r²SCAN+rVV10 predicts that tetragonal Ba2HgTe2F2 in P-4m2 has a Te 5p orbital occupancy per atom of 5.1, a centroid of the occupied Te 5p PDOS (E_VBM = 0) of -1.47 eV, a F 2p orbital occupancy per atom of 5.7 and a centroid of the occupied F 2p PDOS (E_VBM = 0) of -5.04 eV. r2SCAN gives tetragonal Ce5Ga3 in I4/mcm a formation energy from the elements of -0.45 eV atom⁻¹.